At the r2SCAN level, Zr7Bi2 (No. 189) shows an E above hull of 67 meV/atom, an atomisation energy per atom of 5.15 eV atom⁻¹, a DOS at the Fermi level of 0.70 per eV per atom, an unrenormalised electronic heat capacity coefficient of 14.76 mJ/(mol K²), a crystal density of 8.20 g/cm^3 and a formation energy with SOC of -0.199 eV atom⁻¹.
According to r2SCAN, Nb2RhIr (No. 123) has an E above hull of 26 meV/atom, an atomisation energy per atom of 6.88 eV atom⁻¹, a DOS at the Fermi level of 0.78 per eV per atom, an unrenormalised electronic heat capacity coefficient of 7.36 mJ/(mol K²), a crystal density of 12.69 g/cm^3 and a formation energy with SOC of -0.527 eV atom⁻¹.
At the r2SCAN level, Sr2Ir4Ge3As (No. 115) shows an E above hull of 57 meV/atom, an atomisation energy per atom of 5.32 eV atom⁻¹, a DOS at the Fermi level of 0.43 per eV per atom, an unrenormalised electronic heat capacity coefficient of 10.2 mJ/(mol K²), a crystal density of 10.92 g/cm^3 and a formation energy with SOC of -0.650 eV atom⁻¹.
At the r2SCAN level, MgRh4Ga3 (No. 166) shows an E above hull of 0.0 meV/atom, an atomisation energy per atom of 4.78 eV atom⁻¹, a DOS at the Fermi level of 0.19 per eV per atom, an unrenormalised electronic heat capacity coefficient of 3.52 mJ/(mol K²) and a crystal density of 9.79 g/cm^3.
According to r2SCAN, Pd5P2 (No. 15) has an E above hull of 16 meV/atom, an atomisation energy per atom of 4.39 eV atom⁻¹, a DOS at the Fermi level of 0.28 per eV per atom, an unrenormalised electronic heat capacity coefficient of 4.62 mJ/(mol K²) and a crystal density of 9.46 g/cm^3.
According to r2SCAN, Mg5Au4Sn (No. 123) has an E above hull of 37 meV/atom, an atomisation energy per atom of 3.06 eV atom⁻¹, a DOS at the Fermi level of 0.28 per eV per atom, an unrenormalised electronic heat capacity coefficient of 6.5 mJ/(mol K²), a crystal density of 9.12 g/cm^3 and a formation energy with SOC of -0.511 eV atom⁻¹.
According to r2SCAN, Pd5Cu6Au (No. 65) has an E above hull of 0.0 meV/atom, an atomisation energy per atom of 4.08 eV atom⁻¹, a DOS at the Fermi level of 0.23 per eV per atom, an unrenormalised electronic heat capacity coefficient of 6.6 mJ/(mol K²), a crystal density of 11.46 g/cm^3 and a formation energy with SOC of -0.141 eV atom⁻¹.
At the r2SCAN level, Ce3N2Te2 (No. 12) shows an E above hull of 20 meV/atom, an atomisation energy per atom of 5.52 eV atom⁻¹, a DOS at the Fermi level of 1.58 per eV per atom, an unrenormalised electronic heat capacity coefficient of 26.11 mJ/(mol K²), a crystal density of 6.72 g/cm^3 and a formation energy with SOC of -1.799 eV atom⁻¹.
At the r2SCAN level, ScHf3Al8 (No. 156) shows an E above hull of 9 meV/atom, an atomisation energy per atom of 4.83 eV atom⁻¹, a DOS at the Fermi level of 0.41 per eV per atom, an unrenormalised electronic heat capacity coefficient of 11.5 mJ/(mol K²), a crystal density of 6.38 g/cm^3 and a formation energy with SOC of -0.508 eV atom⁻¹.
According to r2SCAN, ScCo6Si4 (P-6m2) has an E above hull of 0.0 meV/atom, an atomisation energy per atom of 5.15 eV atom⁻¹, a DOS at the Fermi level of 0.45 per eV per atom, an unrenormalised electronic heat capacity coefficient of 11.7 mJ/(mol K²) and a crystal density of 6.58 g/cm^3.
At the r2SCAN level, Sc4Co2CuZn (No. 166) shows an E above hull of 46 meV/atom, an atomisation energy per atom of 4.16 eV atom⁻¹, a DOS at the Fermi level of 0.62 per eV per atom, an unrenormalised electronic heat capacity coefficient of 11.68 mJ/(mol K²) and a crystal density of 5.31 g/cm^3.
According to r²SCAN+rVV10, La3NiBi (No. 62) has an E above hull of 0.0 meV/atom, an atomisation energy per atom of 4.71 eV atom⁻¹, a DOS at the Fermi level of 0.30 per eV per atom, an unrenormalised electronic heat capacity coefficient of 3.55 mJ/(mol K²), a crystal density of 7.46 g/cm^3 and a formation energy with SOC of -0.671 eV atom⁻¹.
At the r2SCAN level, Y2IrIn8 (No. 123) shows an E above hull of 0.0 meV/atom, an atomisation energy per atom of 3.64 eV atom⁻¹, a DOS at the Fermi level of 0.36 per eV per atom, an unrenormalised electronic heat capacity coefficient of 9.2 mJ/(mol K²), a crystal density of 8.27 g/cm^3 and a formation energy with SOC of -0.503 eV atom⁻¹.
According to r²SCAN+rVV10, RaAgAmSe3 (Cmcm) has an E above hull of 0.0 meV/atom, an atomisation energy per atom of 4.21 eV atom⁻¹, a DOS at the Fermi level of 0.53 per eV per atom, an unrenormalised electronic heat capacity coefficient of 7.50 mJ/(mol K²), a crystal density of 7.97 g/cm^3 and a formation energy with SOC of -1.634 eV atom⁻¹.
According to r2SCAN, monoclinic Cr3S4 has an E above hull of 0.0 meV/atom, an atomisation energy per atom of 4.20 eV atom⁻¹, a DOS at the Fermi level of 0.19 per eV per atom, an unrenormalised electronic heat capacity coefficient of 3.08 mJ/(mol K²) and a crystal density of 4.03 g/cm^3. In experiments on it, the density is 4.12 g/cm³ (brezinaite, X-ray density).
At the r2SCAN level, Ca2Pt3AuSn4 (No. 115) shows an E above hull of 60 meV/atom, an atomisation energy per atom of 4.49 eV atom⁻¹, a DOS at the Fermi level of 0.38 per eV per atom, an unrenormalised electronic heat capacity coefficient of 9.0 mJ/(mol K²), a crystal density of 9.76 g/cm^3 and a formation energy with SOC of -0.705 eV atom⁻¹.